Computed values

[MACE-MPA-0 (machine-learned potential)] AuAg4Sb (P2/m): volume of the conventional unit cell (6 atoms) = 115.7 Å³, volume per atom = 19.28 Å³
[DFT (PBE)] monoclinic HfO2 (P21/c): unit cell volume = 141.7 Å³, number of atoms in the cell = 12
[r2SCAN meta-GGA] Zr8CrCo15 (R-3m): unit cell volume (hexagonal axes, 72 atoms) = 1015 Å³, volume per atom = 14.10 Å³
[DFT (PBEsol)] Hg2PH (R3m): volume of the unit cell (hexagonal axes) = 238.4 Å³, number of atoms in the cell = 12, volume per atom = 19.87 Å³
[r2SCAN+rVV10] Cs2GaTaSe4S (P21): conventional cell volume = 1123 Å³, number of formula units Z = 4
[r2SCAN meta-GGA] CsKRh2Te4 (R-3m): unit cell volume (hexagonal axes) = 710.6 Å³, number of atoms in the cell = 24
[DFT (PBE)] GaAlO3 (R-3): unit cell volume (hexagonal axes, 30 atoms) = 280.8 Å³
[r2SCANh] Ca4Sn3O10 (Cmce): unit cell volume = 980.6 Å³, number of atoms in the cell = 68, volume per atom = 14.42 Å³